1. WCoFe6 (space group Fmmm): HSE06 hybrid DFT (remark: another spin order may be lower) total spin moment 16.84 μB per formula unit
2. NaBe4N3 (space group Cmcm): r2SCAN meta-GGA total spin moment 0.00 μB per formula unit
3. TiCl3 (space group Fddd): r2SCAN+U+rVV10 total spin moment 0.00 μB per formula unit
4. UO2 (space group Fm-3m): HSE06 hybrid DFT (remark: in its own antiferromagnetic order) total spin moment 0.00 μB per formula unit
5. monoclinic ZrO2: r2SCAN+rVV10 total spin moment 0.00 μB per formula unit
6. ReRuOs2 (space group Cmcm): r2SCAN meta-GGA total spin moment 0.00 μB per formula unit
7. Zn2SnS4 (space group I-42m): HSE06 hybrid DFT total spin moment 0.00 μB per formula unit
8. AuAsO3 (space group C2/m): HSE06 hybrid DFT total spin moment 0.00 μB per formula unit
9. GdC2 (space group I4/mmm): AM05 (remark: in its own antiferromagnetic order) total spin moment 0.00 μB per formula unit
10. HfRhSn (space group P-62m): r2SCAN meta-GGA total spin moment 0.00 μB per formula unit
11. chalcopyrite AgGaS2 (space group I-42d): HSE06 hybrid DFT total spin moment 0.00 μB per formula unit
12. Rb2K2P3 (space group Cmcm): r2SCAN+rVV10 total spin moment 0.00 μB per formula unit
13. LiZr2GaAl4 (space group P4/mmm): DFT (PBEsol) total spin moment 0.00 μB per formula unit
14. CdAs2 (space group I4_122): HSE06+D3 total spin moment 0.00 μB per formula unit
15. Na4As3 (space group Cmcm): r2SCAN+rVV10 total spin moment 0.00 μB per formula unit
16. FePdNi (space group C2/m): AM05+SOC total spin moment 3.74 μB per formula unit